Q: What does r²SCAN give for CuZnSe$_2$ (space group No. 31)?
A: The unit cell volume is 171.3 Å³ and the number of atoms in the cell is 8.

Q: What does r²SCAN+rVV10 give for CsI5 (space group Cmcm)?
A: The unit cell volume (24 atoms) is 1111 Å³ and the volume per atom is 46.30 Å³.

Q: What does r²SCAN give for Be$_5$Hf (space group No. 191)?
A: The unit cell volume is 60.69 Å³ and the number of atoms in the cell is 6.

Q: What does vdW-DF3-opt2 give for RbKNa$_2$Se$_2$ (space group No. 99)?
A: The unit cell volume is 177.0 Å³ and the number of formula units Z is 1.

Task: estimate the r²SCAN result for cubic ZrO2 (space group Fm-3m).
Answer: unit cell volume (Z = 4) 131.9 Å³ and volume per atom 10.99 Å³

Q: What does r²SCAN give for LaCo$_2$Ga$_5$ (space group No. 71)?
A: The unit cell volume (Z = 2) is 268.9 Å³.

Task: estimate the GFN1-xTB (tight binding) result for SiC (carborundum) (space group No. 8).
Answer: unit cell volume 134.6 Å³ and number of formula units Z 6

Task: estimate the PET-OMAD-S (machine-learned potential) result for ordered Sr$_{0.25}$Ca$_{0.75}$Hg$_2$ (space group No. 8).
Answer: unit cell volume 601.5 Å³ and number of atoms in the cell 24

Q: What does HSE give for Ca$_3$Ta$_2$O$_3$Se$_4$ (space group No. 173)?
A: The unit cell volume (Z = 2) is 486.7 Å³.

Q: What does r²SCAN give for Zr5Sn3N (space group P63/mcm)?
A: The unit cell volume is 357.5 Å³ and the number of atoms in the cell is 18.

Q: What does r²SCAN give for Hg$_3$CdF$_8$ (space group No. 221)?
A: The unit cell volume is 167.2 Å³ and the number of formula units Z is 1.

Task: estimate the r²SCAN+rVV10 result for CsHoS$_2$ (space group No. 194).
Answer: unit cell volume (Z = 2) 225.0 Å³